DFT results

| Formula | Space group | Functional | Result |
|---|---|---|---|
| La6Rh3Pd | #11 | DFT-r2SCAN | Pd-site V_zz -5.08 ×10²¹ V/m²; Pd quadrupolar asymmetry parameter η_Q 0.17; magnitude of e²qQ/h at the Pd site 81.1 MHz; highest pure quadrupole resonance frequency of palladium 24.2 MHz |
| Y3ZrCu4 | #123 | DFT-r2SCAN | Zr-site V_zz 7.43 ×10²¹ V/m²; Zr quadrupolar asymmetry parameter η_Q 0.00; magnitude of e²qQ/h at the Zr site 31.6 MHz; highest pure quadrupole resonance frequency of zirconium 9.49 MHz |
| MgNi3B | #221 | DFT-r2SCAN | Mg-site V_zz 0.00 ×10²¹ V/m²; Ni-site V_zz 1.79 ×10²¹ V/m²; Ni quadrupolar asymmetry parameter η_Q 0.00; magnitude of e²qQ/h at the Ni site 7.00 MHz; highest pure quadrupole resonance frequency of nickel 3.50 MHz; B-site V_zz 0.00 ×10²¹ V/m² |
| TlOs(SO4)2 | C2/m | DFT-r2SCAN | Tl-site V_zz -6.52 ×10²¹ V/m²; Tl quadrupolar asymmetry parameter η_Q 0.53; S-site V_zz -2.86 ×10²¹ V/m²; magnitude of e²qQ/h at the S site 4.81 MHz; highest pure quadrupole resonance frequency of sulfur 2.41 MHz |
| β-yttrium(III) fluoride | - | DFT-r2SCAN | Y-site V_zz 6.89 ×10²¹ V/m²; Y quadrupolar asymmetry parameter η_Q 0.50 |
| YMgPt2Zn2 | #164 | DFT-r2SCAN | Y-site V_zz -3.90 ×10²¹ V/m²; Y quadrupolar asymmetry parameter η_Q 0.00; Mg-site V_zz 0.28 ×10²¹ V/m²; Mg quadrupolar asymmetry parameter η_Q 0.00; magnitude of e²qQ/h at the Mg site 1.35 MHz; highest pure quadrupole resonance frequency of magnesium 0.405 MHz |
| Pd6Cu2Ge | C2/m | DFT-r2SCAN | Cu-site V_zz -0.76 ×10²¹ V/m²; Cu quadrupolar asymmetry parameter η_Q 0.27; magnitude of e²qQ/h at the Cu site 4.03 MHz; highest pure quadrupole resonance frequency of copper 2.04 MHz; Ge-site V_zz 7.31 ×10²¹ V/m²; Ge quadrupolar asymmetry parameter η_Q 0.76 |
| LiTl3Cr2Cl9 | #164 | r2SCAN+U | Li-site V_zz -0.056 ×10²¹ V/m²; Li quadrupolar asymmetry parameter η_Q 0.05; magnitude of e²qQ/h at the Li site 0.055 MHz; highest pure quadrupole resonance frequency of lithium 0.027 MHz; Cr-site V_zz -5.37 ×10²¹ V/m²; Cr quadrupolar asymmetry parameter η_Q 0.02 |